When Fe₃N (triiron nitride) (space group C222₁, #20) is calculated with r²SCAN, the ħω_p (intraband, unscreened) is 2.42 eV, the minimum unscreened plasma energy over polarizations is 2.25 eV, the energy of the lowest plasmon mode is 12.72 eV, the percentage of solar radiation absorbed by an opaque slab is 44 %, the daylight transmittance of a 10 nm film is 21 % and the width of the hyperbolic frequency range is 0.00 eV.
We ran HSE06 on Os₂Sn₃ (space group P4̄c2, #116) and found that its formation energy is 0.1 eV/atom.
We ran r²SCAN on Tm4Zn5Ge6 (space group Cmc21) and found that its mean Bader charge on thulium atoms is 1.60 e, its mean Bader charge on zinc atoms is 0.12 e and its mean Bader charge on germanium atoms is -1.17 e.
We ran r2SCAN+rVV10 on C₁₆H₁₄N₄O₆ (space group C2/c, #15) and found that its NN H–N separation is 1.02 Å, its NN C–H separation is 1.08 Å, its NN C–O separation is 1.24 Å and its NN C–C separation is 1.38 Å.
We ran r2SCAN+rVV10 on a (010) slab of orthorhombic silicon diarsenide (outermost layer As, subsurface 2 As) and found that its E_surf is 0.2 J m-2.
When a-In₂₄.₈Zn₈.₉W₅O₆₁.₂ is calculated with r2SCAN+rVV10 (remark: a learned potential made the glass; this method failed its lab check; its conductivities tend to be low), the kAF (T = 600 K) is 0.824 W/(m K).
We ran r2SCAN+D3(BJ) on Rh₃P₃I₅F (space group P31m, #157) (remark: doubtful: the gap is so narrow that the bands may be inverted) and found that its conduction-band effective mass is 0.47 m_e.
When Ta2VIr (space group P42/mmc) is calculated with r²SCAN, the R at λ = 450 nm is 63 %, the R at λ = 550 nm is 65 %, the R at λ = 633 nm is 64 % and the R at λ = 650 nm is 64 %.
We ran r²SCAN on Hf₄CuSi₄ (space group C2/m, #12) and found that its N_5d(EF) of Hf in states/(eV·Hf atom) is 0.54, its N_3d(EF) of Cu in states/(eV·Cu atom) is 0.13 and its N_3p(EF) of Si in states/(eV·Si atom) is 0.099.
We ran r²SCAN on Ca₃PdZn₈ (space group R3̄m, #166) and found that its electron occupation of the 4d subshell per palladium atom is 9.6, its occupied Pd 4d band centre relative to EF is -3.22 eV, its electron occupation of the 3d subshell per zinc atom is 10 and its occupied Zn 3d band centre relative to EF is -7.47 eV.
When Cu₂SiTe₂S (space group Cmc2₁, #36) is calculated with r²SCAN, the shear elastic modulus is 30 GPa and the Young's modulus (Y) is 79 GPa.
We ran r²SCAN on WRh₄Pt₄ (space group P1, #1) and found that its average imaginary part of the interband relative permittivity (800–2500 nm) is 99.
We ran r²SCAN on CeNiSi (space group I4₁md, #109) and found that its mean Bader charge on cerium atoms is 1.49 e, its mean Bader charge on nickel atoms is -0.80 e and its mean Bader charge on silicon atoms is -0.69 e.
We ran r²SCAN on Mo₂Rh₃Ir₃ (space group Amm2, #38) and found that its formation energy is -0.3 eV/atom.
When YBiAlRhO₆ (space group P1̄, #2) is calculated with HSE06, the calculated energy gap is 3.1 eV.
When CsBiFeCl₆ (space group C2, #5) is calculated with r2SCAN+U+rVV10, the TCW is -0.76 K.
We ran r2SCAN with HSE06 band edges on stannite Cu2ZnGeS4 (space group I-42m) and found that its p-type Fermi-level pinning energy relative to the valence band maximum is 0.20 eV and its n-type doping limit below the CBM is 0.79 eV.
As measured, unstrained TiO2 (brookite, Pbca) has a band gap of 3.2 eV (approximate). When brookite (titanium dioxide) (sheared by +5.4% between the [001] and [100] axes) is calculated with RS-DDH, the calculated energy gap is 3.7 eV.
When Ta2WMo6 (space group C2/m) is calculated with r²SCAN, the real dielectric function ε1(633 nm) is -1.3 and the imaginary part of the relative permittivity at 633 nm is 29.
We ran r2SCAN+U+rVV10 on CdCl2-type nickel iodide and found that its electron occupation of the 3d subshell per nickel atom is 8.4, its centroid of the occupied Ni 3d PDOS (E_VBM = 0) is -3.77 eV, its electron occupation of the 5p subshell per iodine atom is 5.4 and its centroid of the occupied I 5p PDOS (E_VBM = 0) is -2.17 eV.
When BeMo on amorphous ZrO2 is calculated with r²SCAN (remark: a learned potential made the glass; this method failed a lab check: effective work function on HfO₂), the effective work function of the metal on the dielectric is 3.888 eV.
We ran r2SCAN with HSE06 band edges on a vacant O site in Ba₃In₄O₉ (space group R32, #155) (9d (0.46, 0, 0), at the defect's most favourable chemical potentials) (remark: further charges may be stable; The perfect crystal gains by a distortion that a defect or a carrier set off in another calculation, so it is probably unstable at 0 K, and these numbers are for the undistorted form) and found that its defect formation energy E^f for a mid-gap Fermi level is -0.84 eV.
When YZrIrO₆ (space group Pca2₁, #29) is calculated with r²SCAN, the density ρ is 7.21 g/cm³ and the cohesive energy per atom is 6.39 eV/atom.
We ran r2SCAN+U on Li2AgNpCl8 (space group P-1) and found that its Vzz(Li) is 0.028 ×10²¹ V/m², its asymmetry parameter of the electric field gradient at Li is 0.32, its absolute value of the nuclear quadrupole coupling constant of lithium is 0.027 MHz, its max. NQR freq. (Li) is 0.014 MHz, its Vzz(Ag) is 3.92 ×10²¹ V/m² and its asymmetry parameter of the electric field gradient at Ag is 0.86.